First-principles data

formula & space group & method & unscreened Drude ħω_p [eV] & minimum Drude plasma frequency over polarization directions [eV] & lowest plasmon energy ħω_pl [eV] & localized surface plasmon resonance quality factor −ε1/ε2 at 633 nm & solar absorptivity of the opaque material [%] & luminous transmittance of a 10 nm thick film [%] \\
\hline
ScMgIr2 & P4/mmm & r2SCAN & 6.77 & 6.67 & 14.68 & 0.05 & 37 & 25 \\